Computed values

crystal & space group & case & theory & remark & WF [eV] & lab value \\
\hline
Mn3Cu2 & #139 & (107)-oriented surface & r2SCAN & - & 4.1 & - \\
MnFeCo2 & #123 & (101)-oriented surface, outermost layer Fe, subsurface Co & r2SCAN & - & 4.3 & - \\
Cr (elemental chromium) & #229 & (211)-oriented surface, outermost layer Cr, subsurface Cr & r2SCAN & - & 4.0 & Cr (α, bcc, Im-3m): work function = 4.5 eV \\
Ti3MnPd4 & P4/mmm & (110) surface, 4.4 Å film & r2SCAN & doubtful & 4.2 & - \\
Pd2AgCu3 & - & (101) thin film, about 8 Å thick ({310} on the underlying cubic axes), with Ni for the outermost Cu & LDA & - & 4.8 & - \\
ZnGeN2 (zinc germanium dinitride) & #122 & (101)-oriented surface, outermost layer a half-occupied layer of N, subsurface Zn & r2SCAN & - & 5.7 & - \\
Hf5Si3 & P63/mcm & (0001) surface, ending in Hf3Si3 over 2 Hf & r2SCAN & - & 4.2 & - \\
Nb4NiGa & #124 & (201)-oriented surface, no spin & r2SCAN & - & 4.0 & - \\
PdNi3 & #12 & (010)-oriented surface, 3.9 Å film & PBEsol & - & 4.7 & - \\
LiFe6Ge4 & #166 & (01-12)-oriented surface, outermost layer Fe, subsurface Ge & r2SCAN & - & 4.6 & - \\
YPd5Al2 & #139 & (101)-oriented surface, outermost layer Pd, subsurface Pd and Al & r2SCAN & - & 4.5 & - \\
Ti4N & #12 & (10-1)-oriented surface & r2SCAN & - & 4.2 & - \\
V7Ge & I4/mmm & (100) surface, 10.5 Å film & r²SCAN+SOC & - & 4.6 & - \\
ordered ScPt2Ga0.5Al0.5 & #164 & (0001)-oriented surface, outermost layer a half-occupied layer of Pt, subsurface Ga & r2SCAN & - & 4.7 & - \\
TaPt2 & I4/mmm & (110) surface, 9.5 Å film & HSE03+SOC & - & 5.0 & - \\
Co5Ga6 & #71 & (011)-oriented surface, outermost layer Ga, subsurface Co and Ga & r2SCAN & - & 4.2 & - \\